DFT results

According to HSE06 + spin-orbit coupling, valence-band holes in orthorhombic Nb2SrKO6F (space group Immm, #71) has a Seebeck coefficient at 900 K and a carrier concentration of 1e+18 cm⁻³ of 714 uV/K, a Seebeck coefficient at 900 K and a carrier concentration of 1e+19 cm⁻³ of 515 uV/K, a Seebeck coefficient at 900 K and a carrier concentration of 1e+20 cm⁻³ of 318 uV/K and a Seebeck coefficient at 900 K and a carrier concentration of 1e+21 cm⁻³ of 129 uV/K.
At the HSE06+D3 level, C6H12N2PdS4 (space group P-1) (at 1.5 GPa) shows a computed min. direct gap of 3.521 eV.
At the r2SCAN+rVV10 level, La2Bi2TeSe (space group P4mm) shows a La 5d PDOS at EF (states/eV/La atom) of 0.035, a La 4f PDOS at EF (states/eV/La atom) of 0.015, a Bi 6s PDOS at EF (states/eV/Bi atom) of 0.020, a Bi 6p PDOS at EF (states/eV/Bi atom) of 0.21, a Te 5s PDOS at EF (states/eV/Te atom) of 0.00 and a Te 5p PDOS at EF (states/eV/Te atom) of 0.017.
According to r2SCAN meta-GGA, LiZrPdAl (space group P4/nmm) has a mean atomic volume of 16.2 Å3/atom.
At the r2SCAN meta-GGA level, rhombohedral Al6C3N2 (space group R-3m, #166) shows an ε2^inter(0.5 eV) of 0.02, an ε2^inter(0.75 eV) of 0.19, an ε2^inter(1 eV) of 0.19, an ε2^inter(1.25 eV) of 0.14, an ε2^inter(1.5 eV) of 0.19 and an ε2^inter(2 eV) of 0.22.
At the r2SCAN with HSE06 band edges level, InBi/AlN(000-1) (remark: this method failed its lab check) shows a Schottky barrier Φn of 3.33 eV and a Schottky barrier Φp of 2.28 eV.
At the r2SCAN + spin-orbit coupling level, tetragonal RuNiBaP2 (space group I-4m2, #119) shows an orbital moment μL of P for spins parallel to the c axis of 0.002 μ_B, a μ_orb of Ni (spins ∥ a) of 0.004 μ_B, a μ_orb of Ru (spins ∥ a) of -0.002 μ_B and a μ_orb of P (spins ∥ a) of 0.000 μ_B.
According to r2SCAN meta-GGA, orthorhombic PdAgCs2O4 (space group Amm2, #38) has a net magnetic moment μ of 0.12 μB/atom.